Task: estimate the r2SCAN+rVV10 result for monoclinic MnTa2S6 (C2/m) (at 600 K).
Answer: median free path (heat carriers) 48 nm, median speed (heat carriers) 2.8 km/s and median lifetime (heat carriers) 15 ps

Task: estimate the DFT-r2SCAN result for tetragonal Zn2SiS4 (I-42m) (at 600 K).
Answer: median free path (heat carriers) 78 nm, median speed (heat carriers) 2.9 km/s and median lifetime (heat carriers) 21 ps

Q: What does r2SCAN+rVV10 give for orthorhombic germanium disulfide (Fdd2) (at 600 K)?
A: The median free path (heat carriers) is 2.3 nm, the median speed (heat carriers) is 1.5 km/s and the median lifetime (heat carriers) is 1.6 ps.

Task: estimate the DFT-r2SCAN result for double perovskite Ca2InSbO6 (at 300 K).
Answer: median free path (heat carriers) 36 nm, median speed (heat carriers) 3.5 km/s and median lifetime (heat carriers) 8.8 ps

Q: What does DFT-r2SCAN give for LuCuO3 (Pnma) (at 600 K)?
A: The median free path (heat carriers) is 13 nm, the median speed (heat carriers) is 2.6 km/s and the median lifetime (heat carriers) is 4.9 ps.

Q: What does r2SCAN+U give for rhombohedral Mg2NiWO6 (R3) (at 600 K)?
A: The median free path (heat carriers) is 25 nm, the median speed (heat carriers) is 3.6 km/s and the median lifetime (heat carriers) is 5.7 ps.

Task: estimate the DFT-r2SCAN result for fluoroperovskite cesium calcium fluoride (at 300 K).
Answer: median free path (heat carriers) 4.4 nm, median speed (heat carriers) 2.9 km/s and median lifetime (heat carriers) 1.1 ps

Task: estimate the r2SCAN+U result for tetragonal Cr2ReO6 (P42/mnm) (at 300 K).
Answer: median free path (heat carriers) 160 nm, median speed (heat carriers) 3.9 km/s and median lifetime (heat carriers) 41 ps

Q: What does DFT-r2SCAN give for hexagonal Ca7H12Cl2 (P-6) (at 600 K)?
A: The median free path (heat carriers) is 12 nm, the median speed (heat carriers) is 3.6 km/s and the median lifetime (heat carriers) is 3.2 ps.

Task: estimate the DFT-r2SCAN result for La4Bi2O9 (P1) (at 300 K).
Answer: median free path (heat carriers) 23 nm, median speed (heat carriers) 1.8 km/s and median lifetime (heat carriers) 11 ps

Task: estimate the r2SCAN+rVV10 result for ThCl4 (I41/a) (at 600 K).
Answer: median free path (heat carriers) 18 nm, median speed (heat carriers) 1.9 km/s and median lifetime (heat carriers) 9.1 ps

Q: What does DFT-r2SCAN give for tetragonal ordered Rb0.25Na0.75Li3SiO4 (I4/m) (at 600 K)?
A: The median free path (heat carriers) is 12 nm, the median speed (heat carriers) is 3.6 km/s and the median lifetime (heat carriers) is 3.0 ps.

Task: estimate the r2SCAN+rVV10 result for Sr3In2P4 (Pnnm) (at 600 K).
Answer: median free path (heat carriers) 19 nm, median speed (heat carriers) 2.4 km/s and median lifetime (heat carriers) 6.4 ps

Task: estimate the DFT-r2SCAN result for monoclinic SmZrF7 (P21/c) (at 300 K).
Answer: median free path (heat carriers) 17 nm, median speed (heat carriers) 2.7 km/s and median lifetime (heat carriers) 6.5 ps

Q: What does DFT-r2SCAN give for trigonal YHfSbO6 (P-31c) (at 600 K)?
A: The median free path (heat carriers) is 29 nm, the median speed (heat carriers) is 2.9 km/s and the median lifetime (heat carriers) is 7.5 ps.

Q: What does DFT-r2SCAN give for maleevite (BaSi2B2O8) (at 600 K)?
A: The median free path (heat carriers) is 18 nm, the median speed (heat carriers) is 3.0 km/s and the median lifetime (heat carriers) is 5.3 ps.

Task: estimate the DFT-r2SCAN result for orthorhombic Ag2FeGeSe4 (Pmn21) (at 300 K).
Answer: median free path (heat carriers) 45 nm, median speed (heat carriers) 1.5 km/s and median lifetime (heat carriers) 25 ps

Q: What does r2SCAN+rVV10 give for rhombohedral cadmium iodide (R-3m) (at 300 K)?
A: The median free path (heat carriers) is 11 nm, the median speed (heat carriers) is 1.3 km/s and the median lifetime (heat carriers) is 5.9 ps.

Task: estimate the r2SCAN+rVV10 result for cubic BaCl2 (Fm-3m) (at 300 K).
Answer: median free path (heat carriers) 28 nm, median speed (heat carriers) 2.0 km/s and median lifetime (heat carriers) 13 ps

Task: estimate the r2SCAN+rVV10 result for tetragonal ytterbium oxybromide (P4/nmm) (at 600 K).
Answer: median free path (heat carriers) 3.8 nm, median speed (heat carriers) 2.2 km/s and median lifetime (heat carriers) 2.2 ps

Q: What does r2SCAN+U give for monoclinic Cs2NaMnF6 (C2/m) (at 300 K)?
A: The median free path (heat carriers) is 13 nm, the median speed (heat carriers) is 1.9 km/s and the median lifetime (heat carriers) is 6.7 ps.

Q: What does DFT-r2SCAN give for BiNbO4 (Pnna) (at 600 K)?
A: The median free path (heat carriers) is 2.1 nm, the median speed (heat carriers) is 2.0 km/s and the median lifetime (heat carriers) is 1.4 ps.

Task: estimate the DFT-r2SCAN result for rhombohedral La2OSeF2 (R-3m) (at 300 K).
Answer: median free path (heat carriers) 17 nm, median speed (heat carriers) 2.4 km/s and median lifetime (heat carriers) 7.4 ps

Q: What does DFT-r2SCAN give for orthorhombic MgP2 (Pna21) (at 300 K)?
A: The median free path (heat carriers) is 130 nm, the median speed (heat carriers) is 3.2 km/s and the median lifetime (heat carriers) is 37 ps.